According to PBEsol, In₂SbAsS₆Se₂ (P1, triclinic) has an energy of mixing from InAsS3Se and InSbS3Se in the P1 structure of 2.218 meV/atom.